{"compound": "Ba₂Ca₂Bi₂S", "space_group": "I4/mmm", "method": "HSE06 + spin-orbit coupling", "smallest eigenvalue of the electron effective-mass tensor [m_e]": 0.15, "maximum electron effective mass m*_e,max over all directions [m_e]": 1.2, "electron effective mass m_n* (density of states) [m_e]": 0.27, "N_c at 300 K [cm^-3]": 3.5e+18, "effective hole mass [m_e]": 0.17, "minimum hole effective mass over all directions [m_e]": 0.12}
{"compound": "Bi₄MnS₇", "space_group": "C2/m", "method": "HSE06", "smallest eigenvalue of the electron effective-mass tensor [m_e]": 0.14, "maximum electron effective mass m*_e,max over all directions [m_e]": 1.1, "electron effective mass m_n* (density of states) [m_e]": 0.31, "N_c at 300 K [cm^-3]": 4.2e+18, "effective hole mass [m_e]": 1.0, "minimum hole effective mass over all directions [m_e]": 0.63}
{"compound": "brownmillerite-type Ca₂MnGaO₅", "space_group": "Ima2", "method": "HSE06", "smallest eigenvalue of the electron effective-mass tensor [m_e]": 0.24, "electron effective mass m_n* (density of states) [m_e]": 0.84, "N_c at 300 K [cm^-3]": 1.9e+19, "effective hole mass [m_e]": 1.0, "minimum hole effective mass over all directions [m_e]": 0.42, "maximum hole effective mass over all directions [m_e]": 3.4}
{"compound": "Bi₄FeS₇", "space_group": "C2/m", "method": "HSE06", "smallest eigenvalue of the electron effective-mass tensor [m_e]": 0.13, "maximum electron effective mass m*_e,max over all directions [m_e]": 1.6, "electron effective mass m_n* (density of states) [m_e]": 0.33, "N_c at 300 K [cm^-3]": 4.9e+18, "effective hole mass [m_e]": 1.1, "minimum hole effective mass over all directions [m_e]": 0.77}
{"compound": "MgHg₄Se₅", "space_group": "I4̄m2", "method": "HSE06 + spin-orbit coupling", "smallest eigenvalue of the electron effective-mass tensor [m_e]": 0.049, "maximum electron effective mass m*_e,max over all directions [m_e]": 0.063, "electron effective mass m_n* (density of states) [m_e]": 0.046, "N_c at 300 K [cm^-3]": 2.5e+17, "effective hole mass [m_e]": 0.78, "minimum hole effective mass over all directions [m_e]": 0.65}